Computed values

We ran PET-OMAD-S+D3(BJ) (machine-learned potential) on W2Mo2S7Te [P3m1] and found that its cell volume is 205.8 Å³, its number of atoms in the cell is 12 and its volume per atom is 17.15 Å³.
When ScInN2 [P4/mmm] is calculated with DFT-PBEsol, the cell volume is 47.62 Å³ and the number of formula units Z is 1.
When Sc3InO6 [P-3m1] is calculated with DFT-PBEsol, the cell volume (Z = 1) is 123.9 Å³ and the volume per atom is 12.39 Å³.
When Mg8Pt2Ge [Immm] is calculated with DFT (r2SCAN), the cell volume (22 atoms) is 409.2 Å³.
We ran hybrid DFT (HSE06) on CuSeCN [R3m] and found that its cell volume (hexagonal axes) is 246.1 Å³ and its number of atoms in the cell is 12.
We ran PET-OMAD-S (machine-learned potential) on WO3 [P-421m] and found that its cell volume is 222.9 Å³, its number of atoms in the cell is 16 and its volume per atom is 13.93 Å³.
We ran HISS on Nb3Ag2 [Fmmm] and found that its cell volume is 352.3 Å³, its number of atoms in the cell is 20 and its volume per atom is 17.61 Å³.
We ran DFT (LDA) on NaLi2Se9 [Imm2] and found that its cell volume is 530.9 Å³ and its number of formula units Z is 2.
We ran DFT-PBEsol on HgPbSe2 [P-4m2] and found that its cell volume (Z = 1) is 134.6 Å³ and its volume per atom is 33.65 Å³.
When Pb2ZrNbO6 [P4/mmm] is calculated with DFT-PBE, the cell volume is 142.2 Å³ and the number of atoms in the cell is 10.
When TiSnS4 [Imma] is calculated with DFT (r2SCAN), the cell volume is 525.9 Å³, the number of formula units Z is 4 and the volume per atom is 21.91 Å³.
When HfZr2N4 [Pnma] is calculated with r2SCANh, the cell volume is 325.6 Å³ and the number of formula units Z is 4.
When ordered W0.5Mo0.5N2 [C2] is calculated with DFT (r2SCAN), the cell volume (156 atoms) is 2562 Å³.
We ran DFT (r2SCAN) on CrMn3Co4 [I4/mmm] and found that its cell volume (Z = 2) is 189.9 Å³.
When LaO2 [P-1] is calculated with DFT (r2SCAN), the cell volume is 146.1 Å³ and the number of formula units Z is 3.
When Ti3VO6 [R3] is calculated with DFT (r2SCAN), the cell volume (hexagonal axes, 30 atoms) is 309.1 Å³.